Calculated properties

We ran HSE06 on a silicon dopant on a germanium site (Si<sub>Ge</sub>) in melt-quenched amorphous Ge<sub>33.33</sub>O<sub>66.67</sub> (remark: this method failed its lab check; a learned potential made the glass; only 3 of 6 sites gave a value; often metastable; the carrier often lies away from the defect) and found that its std. dev. of the 0/-1 charge transition level (above VBM, over sites) is 0.20 eV. When electron carriers in AsBiGa<sub>2</sub>O<sub>6</sub> (C2/c) is calculated with r2SCAN+SOC, the peak thermoelectric power factor per relaxation time at room temperature is 3.3 ×10¹⁰ W/(m K² s), the peak thermoelectric power factor per relaxation time at 600 K is 8.8 ×10¹⁰ W/(m K² s) and the peak thermoelectric power factor per relaxation time at 900 K is 15 ×10¹⁰ W/(m K² s).